Simulation summary

Sr2Zn2O2SeS (P3m1), O vacancy, site 1c at 2/3 1/3 0.94, in the growth that favours it most | r²SCAN with HSE06 band edges (remark: further charges may be stable) | formation energy with the Fermi level at midgap: 1.60 eV
BaCu₂SnS₄ (P3₁21), interstitial H atom, in the growth regime where the defect forms most readily | r²SCAN with HSE06 band edges | formation energy with the Fermi level at midgap: 1.59 eV
ordered Mg₀.₅Cd₀.₅Te (Cm), Te vacancy, at (0.31, 0, 0.44) on Wyckoff site 2a, growth optimized to form this defect | r²SCAN+rVV10 with HSE06 band edges | formation energy with the Fermi level at midgap: 2.18 eV
Cs2I4O11 (P21/c), O vacancy, site 4e at 0.4 0.03 0.61, in equilibrium with the phases into which the crystal would decompose | r²SCAN with HSE06 band edges (remark: further charges may be stable) | formation energy with the Fermi level at midgap: 1.68 eV
double perovskite Ba₂ZnMoO₆, Li at the Zn position, in the growth regime where the defect forms most readily | r²SCAN with HSE06 band edges | formation energy with the Fermi level at midgap: -0.09 eV
Na₂Sb₄O₇ (C2/c), F at the O position, Wyckoff position 8f (0.14, 0.14, 0.49), at the chemical potential limit most favorable to the defect | r²SCAN with HSE06 band edges | formation energy with the Fermi level at midgap: 0.76 eV
Zn4B6O13 (I-43m), N on O's site, site 2a at 0 0 0, in the growth that favours it most | r²SCAN with HSE06 band edges | formation energy with the Fermi level at midgap: 1.38 eV
Sr2Bi2O2Se3 (C2/m), Pb on Bi's site, in the growth that favours it most | r²SCAN with HSE06 band edges | formation energy with the Fermi level at midgap: -0.20 eV
ordered BeGeAs₀.₅P₁.₅ (C2), Al at the Ge position, in the growth regime where the defect forms most readily | r²SCAN with HSE06 band edges | formation energy with the Fermi level at midgap: 0.11 eV
pyrite-type MgTe₂ (Pa-3), Sb at the Te position, in the growth regime where the defect forms most readily | r²SCAN+rVV10 with HSE06 band edges (remark: further charges may be stable) | formation energy with the Fermi level at midgap: 1.24 eV
Ba₂LaAg₅S₆ (C2/m), Mg at the La position, in the growth regime where the defect forms most readily | r²SCAN with HSE06 band edges (remark: further charges may be stable) | formation energy with the Fermi level at midgap: 0.28 eV
orthorhombic LaYO₃, Dy at the La position, in the growth regime where the defect forms most readily | r²SCAN with HSE06 band edges (remark: further charges may be stable) | formation energy with the Fermi level at midgap: 0.59 eV